DFT results

## HgZnS2 (space group P-4m2), S on Hg's site, in the growth that favours it most
r2SCAN with HSE06 band edges results
formation energy ΔE_f with the Fermi level at the center of the bandgap: 1.51 eV

## montroydite (HgO) (space group Pnma), (011) surface, ending in O over 2 Hg
r2SCAN+rVV10 results
surface energy σ: 0.50 J m-2

## PtK2S15 (space group Cc)
r2SCAN+rVV10 results
E_hull: 15 meV/atom
cohesive energy per atom: 3.35 eV atom⁻¹
ρ_calc: 2.80 g cm⁻³
formation energy E_f calculated with spin–orbit coupling (SOC): -0.339 eV atom⁻¹

## Al12PdSc3 (space group P4/mmm)
DFT-r2SCAN results
closest Al–Al contact distance: 2.75 Å
nearest-neighbour bond length d(Pd–Al): 2.75 Å
nearest-neighbour bond length d(Sc–Al): 2.87 Å

## Zr2ON2 (space group I4/mmm), calculated at 300 K
DFT-r2SCAN results
3rd-order/2nd-order force ratio in percent for thermal displacements with classical statistics: 12
Γ_4ph as a percentage of Γ_total for heat-carrying phonons: 13
coherence contribution to lattice thermal conductivity in percent: 1

## ZnCd3Se4 (space group R3m), P = 1 GPa
PET-OMat-S+D3(BJ) (machine-learned potential) results
frequency of the lowest Γ-point optical mode (negative values denote imaginary frequencies): 24.91 cm-1

## SnZrHfC (space group P-6m2)
DFT-r2SCAN results
cell volume per atom: 17.7 A^3/atom

## Au6Ag9KRb2 (space group Cmmm)
DFT-r2SCAN results
ρ_calc: 9.86 g cm⁻³
energy above the convex hull of competing phases: 51 meV/atom
cohesive energy per atom: 2.82 eV atom⁻¹
electronic density of states at the Fermi level N(E_F): 0.21 per eV per atom

## CaAg2ZrF8 (space group I-4)
DFT-r2SCAN results
bandgap pressure coefficient α_P: -17.8 meV/GPa
theoretical band-gap deformation potential dE_g/d ln V: 1.29 eV
theoretical hydrostatic deformation potential of the lowest direct gap (dE/d ln V): 1.29 eV
modulus of hydrostatic compression: 72.6 GPa

## In2ZnS2Se2 (space group P1), Cu_Zn, 1 of 5 replaced
PBEsol+DMFT results
largest persistent d-electron local moment in the paramagnet: 0.011 μB
max. instantaneous d moment: 0.222 μB

## Au5Cu (space group P4/mmm)
DFT-r2SCAN results
ε_1 at 633 nm: -9.4
imaginary part of the dielectric constant at a wavelength of 633 nm: 4.6

## C12H11N2O8V (space group P2_1/m)
r2SCAN+rVV10 results
E_hull: 186 meV/atom
cohesive energy per atom: 5.21 eV atom⁻¹
ρ_calc: 1.81 g cm⁻³

## In4MgSc5 (space group Pmmm)
DFT-r2SCAN results
total magnetic moment per atom: 0.00 μB per atom

## Ir2Sm2Li (space group Immm)
the free ion's multiplets results
300 K effective moment of the f-block ion in the free-ion limit: 1.6 μB

## Ni3Rh2Te8 (space group C2/m)
DFT-r2SCAN results
nearest-neighbour bond length d(Ni–Te): 2.58 Å
nearest-neighbour bond length d(Rh–Te): 2.60 Å

## Rh3IrGe4 (space group Pm)
DFT-r2SCAN results
nearest-neighbour bond length d(Rh–Ge): 2.47 Å
nearest-neighbour bond length d(Ir–Ge): 2.48 Å